Computed values

## Al1 O5 Ra2 Sc1 in Imma
r2SCAN results
volume of the conventional unit cell: 560.9 Å³
number of formula units Z: 4